DFT results

Compound	Space group	System	Method	Remark	Result
AgAlSeS	Cc	magnesium incorporated on the aluminum sublattice	r²SCAN with HSE06 band edges	-	trap level E_t − E_v (0/-1) 0.19 eV; trap depth E_c − E_t (0/-1) 2.49 eV
ordered CuIn0.5Al0.5S2	I-4	silicon incorporated on the aluminum sublattice	HSE06	further charges may be stable	trap level E_t − E_v (+1/0) 2.03 eV; trap depth E_c − E_t (+1/0) 0.03 eV
Sm2Ti2O5S2	I4/mmm	interstitial H	r²SCAN with HSE06 band edges	further charges may be stable; 4f levels left out	trap level E_t − E_v (+1/-1) 1.90 eV
amorphous HfO2	-	Si on O's site, mean over sites	HSE06	this method failed its lab check; a learned potential made the glass	trap level E_t − E_v (+2/+1) 3.99 eV; trap depth E_c − E_t (+2/+1) 1.67 eV; trap level E_t − E_v (+1/0) 3.64 eV; trap depth E_c − E_t (+1/0) 2.02 eV; trap level E_t − E_v (0/-1) 4.54 eV; trap depth E_c − E_t (0/-1) 1.11 eV
potassium lanthanum sulfide	R-3m	barium incorporated on the potassium sublattice	r²SCAN+rVV10 with HSE06 band edges	-	trap level E_t − E_v (+1/0) 3.42 eV; trap depth E_c − E_t (+1/0) 0.07 eV
sodium metaphosphate	P-1	copper interstitial	r²SCAN with HSE06 band edges	-	trap level E_t − E_v (+2/+1) 1.61 eV; trap depth E_c − E_t (+2/+1) 5.59 eV; trap level E_t − E_v (+1/-1) 4.89 eV; trap depth E_c − E_t (+1/-1) 2.31 eV
ordered TiPtSn0.5Si0.5	Pm	aluminum incorporated on the silicon sublattice, site 1a at 0.25 0 0.24	r²SCAN with HSE06 band edges	-	trap level E_t − E_v (0/-1) 0.03 eV; trap depth E_c − E_t (0/-1) 1.41 eV
Sr2CaMoO6	P21/c	Li on Ca's site	r²SCAN with HSE06 band edges	-	trap level E_t − E_v (+1/0) 0.93 eV; trap depth E_c − E_t (+1/0) 2.85 eV; trap level E_t − E_v (0/-1) 1.13 eV; trap depth E_c − E_t (0/-1) 2.65 eV
a-Hf18.18N18.18O45.45Si18.18	-	germanium incorporated on the silicon site, mean over sites	HSE06	this method failed its lab check in oxides; a learned potential made the glass	trap level E_t − E_v (0/-1) 3.77 eV; trap depth E_c − E_t (0/-1) 0.62 eV; trap level E_t − E_v (-1/-2) 2.60 eV; trap depth E_c − E_t (-1/-2) 1.79 eV; trap level E_t − E_v (0/-2) 3.18 eV; trap depth E_c − E_t (0/-2) 1.20 eV
rhombohedral YOF	R-3m	interstitial W	DD-RSH-CAM	further charges may be stable	trap level E_t − E_v (+6/+4) 2.50 eV; trap depth E_c − E_t (+6/+4) 6.04 eV; trap level E_t − E_v (+4/+3) 3.56 eV; trap depth E_c − E_t (+4/+3) 4.97 eV; trap level E_t − E_v (+3/+2) 3.79 eV; trap depth E_c − E_t (+3/+2) 4.75 eV
a-O66.67Si33.33	-	lead incorporated on the silicon site, mean over sites	HSE06	this method failed its lab check; a learned potential made the glass; HSE06 spreads holes too much in silica	trap level E_t − E_v (+1/0) 0.32 eV; trap depth E_c − E_t (+1/0) 7.17 eV; trap level E_t − E_v (0/-1) 4.19 eV; trap depth E_c − E_t (0/-1) 3.30 eV; trap level E_t − E_v (-1/-2) 4.87 eV; trap depth E_c − E_t (-1/-2) 2.62 eV
anatase (titanium(IV) oxide)	-	aluminum incorporated on the titanium sublattice	r²SCAN	the host may rearrange around Al_Ti(+1)	trap level E_t − E_v (+1/0) -0.02 eV
β-Li3TaO4	C2/c	O vacancy, site 8f at 0.2 0.12 0.37	DD-RSH-CAM	further charges may be stable	trap level E_t − E_v (+2/+1) 5.05 eV; trap depth E_c − E_t (+2/+1) 2.90 eV; trap level E_t − E_v (+1/0) 5.76 eV; trap depth E_c − E_t (+1/0) 2.18 eV; trap level E_t − E_v (0/-1) 6.45 eV; trap depth E_c − E_t (0/-1) 1.50 eV
Na2Ca3B5O8(SO4)2(OH)2Cl	C2/c	fluorine incorporated on the oxygen sublattice, site 8f at 0.15 0.14 0.27	DD-RSH-CAM	-	trap level E_t − E_v (+1/-1) 7.10 eV; trap depth E_c − E_t (+1/-1) 2.95 eV
triclinic magnesium pyrovanadate	-	oxygen vacancy defect, site 2i at 0.32 0.26 0.23	DD-RSH-CAM	further charges may be stable	trap level E_t − E_v (+2/+1) 2.77 eV; trap depth E_c − E_t (+2/+1) 3.78 eV
β-Si3N4	P63/m	Pd on Si's site	HSE06	-	trap level E_t − E_v (-2/-3) 3.95 eV; trap depth E_c − E_t (-2/-3) 1.81 eV; trap level E_t − E_v (-3/-4) 4.60 eV; trap depth E_c − E_t (-3/-4) 1.17 eV
BS2	P21/c	F on S's site, site 4e at 0.39 0.74 0.78	r²SCAN+rVV10 with HSE06 band edges	-	trap level E_t − E_v (0/-1) 1.79 eV; trap depth E_c − E_t (0/-1) 1.48 eV
ordered Hf0.5Zr0.5O2	Pc	fluorine incorporated on the oxygen sublattice, an ordered alloy	HSE06	-	trap level E_t − E_v (+1/0) 5.26 eV; trap depth E_c − E_t (+1/0) 0.33 eV; trap level E_t − E_v (0/-1) 5.32 eV; trap depth E_c − E_t (0/-1) 0.26 eV
Zr3O3N2	Cm	C on N's site, site 2a at 0.09 0 0.18	HSE06	further charges may be stable	trap level E_t − E_v (+3/-1) 1.68 eV; trap depth E_c − E_t (+3/-1) 2.20 eV
2H-WSe2	P63/mmc	Cl on Se's site next to a vacancy of W	HSE06	Cl_Se–v_W(-3) may not be converged; at or just beyond a band edge in HSE06	trap level E_t − E_v (-2/-3) 1.50 eV; trap depth E_c − E_t (-2/-3) -0.05 eV
Hf2(CN2)N2	P-3m1	thulium incorporated on the hafnium sublattice	r²SCAN with HSE06 band edges	4f levels left out	trap level E_t − E_v (+1/-1) 0.39 eV; trap depth E_c − E_t (+1/-1) 3.16 eV
MoFe2P12 (molybdenum iron phosphide)	Pbcn	oxygen incorporated on the phosphorus sublattice, site 8d at 0.09 0.44 0.36	r²SCAN with HSE06 band edges	-	trap level E_t − E_v (+1/0) 0.56 eV; trap depth E_c − E_t (+1/0) 0.08 eV
chalcopyrite BeGeN2	-	germanium on the nitrogen site	DD-RSH-CAM	further charges may be stable	trap level E_t − E_v (0/-1) 3.34 eV; trap depth E_c − E_t (0/-1) 1.79 eV
CaAl4S7 (calcium aluminum sulfide)	Pmn2_1	sulfur vacancy defect, site 4b at 0.12 0.31 0.31	DD-RSH-CAM	further charges may be stable	trap level E_t − E_v (+2/0) 2.19 eV; trap depth E_c − E_t (+2/0) 3.30 eV; trap level E_t − E_v (0/-2) 4.60 eV; trap depth E_c − E_t (0/-2) 0.89 eV
AgBi2InS5 (silver bismuth indium sulfide)	Cmc2_1	sulfur vacancy defect, site 4a at 0 0.43 0.93	r²SCAN with HSE06 band edges	-	trap level E_t − E_v (+2/0) 0.81 eV; trap depth E_c − E_t (+2/0) 1.05 eV; trap level E_t − E_v (0/-2) 1.42 eV; trap depth E_c − E_t (0/-2) 0.45 eV
a-N40O20Si40	-	phosphorus incorporated on the silicon site, mean over sites	HSE06	this method failed its lab check in oxides; a learned potential made the glass	trap level E_t − E_v (+1/0) 3.29 eV; trap depth E_c − E_t (+1/0) 1.39 eV; trap level E_t − E_v (0/-1) 2.75 eV; trap depth E_c − E_t (0/-1) 1.94 eV; trap level E_t − E_v (+1/-1) 3.02 eV; trap depth E_c − E_t (+1/-1) 1.66 eV
bixbyite yttrium sesquioxide	-	silicon incorporated on the yttrium sublattice next to germanium incorporated on the yttrium sublattice	PBE0	the host may rearrange around Ge_Y–Si_Y(+4)	trap level E_t − E_v (+4/+3) 0.59 eV
A-lanthanum sesquioxide	-	oxygen interstitial next to yttrium incorporated on the lanthanum sublattice	HSE06	-	trap level E_t − E_v (+2/0) 1.10 eV; trap depth E_c − E_t (+2/0) 4.21 eV; trap level E_t − E_v (0/-2) 2.30 eV; trap depth E_c − E_t (0/-2) 3.01 eV
ZnBeTe2	Pmn21	interstitial Be	r²SCAN+rVV10 with HSE06 band edges	-	trap level E_t − E_v (-1/-2) 2.56 eV; trap depth E_c − E_t (-1/-2) 0.06 eV
SrMgSi (strontium magnesium silicide)	Pnma	lithium incorporated on the strontium sublattice	HSE06	-	trap level E_t − E_v (0/-1) 0.00 eV; trap depth E_c − E_t (0/-1) 0.35 eV
brannerite-type magnesium metavanadate	C2/m	lithium incorporated on the magnesium sublattice	DD-RSH-CAM	-	trap level E_t − E_v (+3/+2) 0.73 eV; trap depth E_c − E_t (+3/+2) 4.65 eV
Sr2SnO4	Cmce	Sn on Sr's site	HSE06	further charges may be stable	trap level E_t − E_v (+2/0) 2.46 eV; trap depth E_c − E_t (+2/0) 2.15 eV